Computed values

ordered In<sub>0.2</sub>Al<sub>0.8</sub>P<sub>0.6</sub>As<sub>0.4</sub> (R3m, #160)
functional: r²SCAN
static permittivity: 10.3